Simulation summary

When the Tm$_\text{Cd}$ defect in Mg$_2$CdSe$_3$ (Cc, no. 9) (at the allowed chemical potentials that minimize its formation energy) is calculated with r²SCAN+rVV10 with HSE06 band edges, the formation energy in the +1 charge state with the Fermi level at the valence band maximum is -0.79 eV, the formation energy in the 0 charge state with the Fermi level at the valence band maximum is 2.05 eV and the formation energy in the -1 charge state with the Fermi level at the valence band maximum is 5.27 eV. When ordered Rb$_{0.5}$Li$_{0.5}$PO$_3$ (Fdd2, no. 43) is calculated with r2SCAN, the calculated band gap is 6.07 eV.